Simulation summary

| formula | symmetry | method | bandwidth of hyperbolic dispersion [eV] | average interband dielectric loss factor ε″ over the 800–2500 nm band |
|---|---|---|---|---|
| Ba₂MgPd₄Sn₃ | P4̄m2 | DFT (r2SCAN) | 0.00 | 32 |
| AgAuGa₄ | P4/mmm | DFT (r2SCAN) | 0.00 | 27 |
| ordered Ag₂Ga₂.₅Al₀.₅ | P2/m | DFT (r2SCAN) | 0.00 | 55 |
| Ca₂AgZn₇ | P4̄m2 | DFT (r2SCAN) | 0.00 | 34 |
| BaScPd | P4/nmm | DFT (r2SCAN) | 0.00 | 26 |
| BaPtZn₂Sn | I4mm | DFT (r2SCAN) | 0.00 | 30 |
| Ba₂Rh₄InSn₃ | P4̄m2 | DFT (r2SCAN) | 0.00 | 38 |
| Sr₂Rh₅Ge₄ | Fmmm | DFT (r2SCAN) | 0.00 | 29 |
| Sc3Ni2Ga7 | Cmmm | DFT (r2SCAN) | 0.00 | 37 |
| SrPt₂Ga₂ | P4/nmm | DFT (r2SCAN) | 0.00 | 44 |
| ZrNi4B4 | P42/nmc | DFT (r2SCAN) | 0.00 | 33 |
| Ba₂AuZn₂ | C2/m | DFT (r2SCAN) | 0.00 | 39 |
| Ca₃Ag₄In | P4/mmm | DFT (r2SCAN) | 0.00 | 38 |
| Zr4RhSi | P4/mcc | DFT (r2SCAN) | 0.00 | 48 |
| Mg2ZrPt | Cmcm | DFT (r2SCAN) | 0.00 | 38 |
| Mg₉In₂Ga | P4/mmm | DFT (r2SCAN) | 0.00 | 42 |
| Sr₃Ag₂Ga₇ | R3̄m | DFT (r2SCAN) | 0.00 | 45 |
| TaCo₄B₂ | Cmmm | DFT (r2SCAN) | 0.00 | 58 |
| YTiC₂ | P6₃/mmc | DFT (r2SCAN) | 0.00 | 7.9 |
| ZrPd₂In₂ | Pmmn | DFT (r2SCAN) | 0.00 | 29 |
| Mg6AuSn | P4/mmm | DFT (r2SCAN) | 0.00 | 41 |
| Sc4IrAu2 | R-3m | DFT (r2SCAN) | 0.00 | 35 |
| AgZn₄Al₇ | P3̄m1 | DFT (r2SCAN) | 0.00 | 89 |
| SrMgPt₂Ga₂ | P3̄m1 | DFT (r2SCAN) | 0.39 | 16 |